r²SCAN run on MgInAlO4 (P4122, No. 91), at T = 300 K finished: lattice thermal conductivity within one 100 nm grain (a) = 9.0 W/(m K), lattice thermal conductivity within one 100 nm grain (b) = 9.0 W/(m K), lattice thermal conductivity within one 100 nm grain (c) = 9.6 W/(m K)
r²SCAN run on ZnAl2SiO6 (C2/c, No. 15), at T = 600 K finished: lattice thermal conductivity within one 100 nm grain (a) = 3.6 W/(m K), lattice thermal conductivity within one 100 nm grain (b) = 1.6 W/(m K), lattice thermal conductivity within one 100 nm grain (c) = 2.4 W/(m K)